Simulation summary

C9H18N2O3S (P21); r2SCAN+rVV10; volume 7.9 Å³/atom
Sr4NpN4 (C2/m); r2SCAN+rVV10; volume 22.2 Å³/atom
NiPt5Fe2 (I4/mmm), -1.2% biaxial strain in the (001) plane; PBEsol; volume 13.7 Å³/atom
Ir2Pt (I4/mmm); optB88-vdW; volume 15.0 Å³/atom
KTlOsCl6 (C2); r2SCAN+rVV10; volume 28.7 Å³/atom
Cs2AgGa3F12 (R-3m); r2SCAN; volume 15.9 Å³/atom
CGe7 (P3m1); PET-MAD-S 1.6 (machine-learned potential); volume 20.1 Å³/atom
Mg3Rh4Si (R-3m); r2SCAN; volume 13.9 Å³/atom